Crystal, Symmetry, Functional, Real part of the dielectric constant at a wavelength of 633 nm, ε2 at 633 nm
SrIr3Ga4, P4/mmm, r2SCAN, -3.2, 19
orthorhombic Sc4CuS2, "Cmcm, No. 63", r2SCAN, -0.96, 11
cubic ScRuPdGa, "F-43m, No. 216", r2SCAN, 1.3, 16
Mn2Zn, I4/mmm, r2SCAN, -3.1, 18
rhombohedral YScAsSe, "R3m, No. 160", r2SCAN, 5.1, 5.1
tetragonal CaY2CBi, "P4/mmm, No. 123", r2SCAN, 4.7, 7.8
orthorhombic LaCo3Si2, "Imma, No. 74", r2SCAN, 1.0, 20
tetragonal Ti5Si2Te, "I4/mcm, No. 140", r2SCAN, 2.3, 17
ZrAuZn, Immm, r2SCAN, -6.8, 26
hexagonal CaCu2Zn, "P63/mmc, No. 194", r2SCAN, -11, 3.3
monoclinic Ni2S, "C2/c, No. 15", r2SCAN, 0.41, 21
rhombohedral Sr2Ag6Ga3, "R-3c, No. 167", r2SCAN, -8.3, 21
monoclinic AsP, "P21/m, No. 11", r²SCAN+rVV10, 14, 2.5
tetragonal La2NiPt3Sb4, "P-4m2, No. 115", r2SCAN, 0.90, 18
triclinic ZnGa6Sn, "P-1, No. 2", r2SCAN, -26, 34
tetragonal La2Rh3IrGe4, "P-4m2, No. 115", r2SCAN, -1.0, 14